Simulation summary

tetragonal Y₂Sc₂Si₂N [I4/mmm] was studied in r2SCAN (remark: metallic, and in good metals electrons carry most of the heat), where its electronic thermal conductivity by Wiedemann Franz at 300 K equals 6.8 W/(m K), its bulk over shear modulus equals 1.49, its longitudinal sound speed equals 6.87 km/s, its transverse sound speed equals 4.09 km/s, its mean sound speed equals 4.53 km/s, its Debye temperature equals 499 K and its minimum lattice thermal conductivity equals 1.1 W/(m K). tetragonal MgMn₂CSb [P4/mmm] was studied in r2SCAN (remark: not an altermagnet), where its spin polarisation of a current along its best direction equals 0.00 %, its largest altermagnetic splitting equals 0.00 eV and its mean altermagnetic splitting equals 0.000 eV. AgSnTeSe [R-3m] was studied in r2SCAN+rVV10 (remark: metallic, and in good metals electrons carry most of the heat), where its bulk over shear modulus equals 2.57, its longitudinal sound speed equals 2.97 km/s, its transverse sound speed equals 1.50 km/s, its mean sound speed equals 1.69 km/s, its Debye temperature equals 168 K and its minimum lattice thermal conductivity equals 0.37 W/(m K). monoclinic Sc₅VN₆ [C2/m] was studied in r2SCAN, where its log moment slope with log volume equals 1.21 and its hydrostatic bulk modulus equals 213 GPa. Within r2SCAN, triclinic BaCaLaBiO₆ [P-1] is found to have a r2SCAN gap without the coupling of 2.48 eV. monoclinic Li₃CoMn₂O₆ [C2] was studied in r2SCAN, where its formation energy equals -2.02 eV per atom. Within r2SCAN, tetragonal Ca₂Pt₄CuAl₃ [P-4m2] is found to have a unscreened plasma energy of free electrons of 4.19 eV, a least unscreened plasma energy over polarisations of 4.00 eV, a lowest plasmon of 13.86 eV, a plasmonic quality −ε1/ε2 at 633 nm of 0.53, a sunlight absorbed by an opaque piece of 34 % and a daylight through a 10 nm film of 30 %. monoclinic HfNb₅C₄ [C2/m] was studied in r2SCAN, where its interband ε2 (0.5 eV) equals 54, its interband ε2 (0.75 eV) equals 36, its interband ε2 (1 eV) equals 30, its interband ε2 (1.25 eV) equals 27, its interband ε2 (1.5 eV) equals 27 and its interband ε2 (2 eV) equals 20. Within r2SCAN, tetragonal YMg₂SnN [P4/mmm] is found to have a bulk modulus of 89 GPa. Within HSE06, triclinic C₁₃H₉Cl₂N₅OS₂ [P-1] is found to have a calculated least direct gap of 3.87 eV and a calculated band gap with spin-orbit coupling of 3.87 eV. Within r2SCAN, CaTa6O12 [Imm2] is found to have a bulk modulus of 189 GPa. trigonal BiInTeO₆ [P-31c] was studied in r2SCAN, where its volume equals 13.8 Å³ per atom. Within r2SCAN+U, CrRhSnO6 [P42nm] is found to have a magnetic moment of 0.11 μB per atom. Within r2SCAN, rhombohedral Sc₃GaO₆ [R-3] is found to have a shear modulus of 86 GPa and a Young's modulus of 223 GPa. Within r2SCAN, ScZrRhCu [F-43m] is found to have a reflectance (450 nm) of 30 %, a reflectance (550 nm) of 43 %, a reflectance (633 nm) of 48 % and a reflectance (650 nm) of 48 %. orthorhombic YPd₂Ga₃ [Cmcm] was studied in r2SCAN, where its unscreened plasma energy of free electrons equals 4.11 eV, its least unscreened plasma energy over polarisations equals 3.57 eV, its lowest plasmon equals 13.99 eV, its plasmonic quality −ε1/ε2 at 633 nm equals 0.21, its sunlight absorbed by an opaque piece equals 41 % and its daylight through a 10 nm film equals 29 %. Y4ZnGa3 [Imm2] was studied in r2SCAN, where its mean Bader basin volume (Y) equals 18.2 Å³, its mean Bader basin volume (Zn) equals 28.5 Å³ and its mean Bader basin volume (Ga) equals 29.8 Å³. tetragonal Sc₂Ru₂Ga [P4/mbm] was studied in r2SCAN, where its unscreened plasma energy of free electrons equals 3.19 eV, its least unscreened plasma energy over polarisations equals 2.34 eV, its lowest plasmon equals 14.54 eV, its sunlight absorbed by an opaque piece equals 43 %, its daylight through a 10 nm film equals 18 % and its width of hyperbolic range equals 0.00 eV. Within r2SCAN+rVV10, rhombohedral CaAgSeBr [R-3m] is found to have a field gradient Vzz (Se) of 5.41 ×10²¹ V/m², a field gradient's asymmetry (Se) of 0.00, a field gradient Vzz (Br) of -3.06 ×10²¹ V/m², a field gradient's asymmetry (Br) of 0.00, a quadrupole coupling size (Br) of 22.9 MHz and a highest NQR line (Br) of 11.4 MHz. Within r2SCAN, rhombohedral Rb₃La₃PuO₈ [R-3m] is found to have an electron mass (in the ab plane) of 6.9 m_e. Within r2SCAN, tetragonal SrMg₂V₂O₈ [I4₁cd] is found to have an energy above hull of 0.0 meV/atom, a cohesive energy of 5.81 eV/atom and a density of 3.85 g/cm³. orthorhombic Sn₃GeO₈ [Immm] was studied in r2SCAN + spin-orbit coupling, where its undoped carriers of each sign (900 K) equals 6.8e+14 per cm³. tetragonal MgBeGe₂P₄ [I-4] (+1% (110) biaxial strain) was studied in HSE06, where its lowest optical phonon at the zone centre (negative if imaginary) equals 126.9 cm⁻¹. Within r2SCAN+U, tetragonal NiCo₂F₆ [P4₂/mnm] (T/K = 600) is found to have a cubic forces at classical thermal displacements percent of harmonic of 29, a four phonon percent of heat carrying phonons scattering of 18 and a tunnelling percent of conductivity of 16.